Calculated properties

hexagonal tungsten diselenide (0001) covered by tetragonal PrSF(001) was studied in r2SCAN+rVV10, where its work of separation equals 0.301 J m⁻², its shortest interatomic distance across the interface equals 3.60 Å and its interface dipole potential equals 0.0514 eV.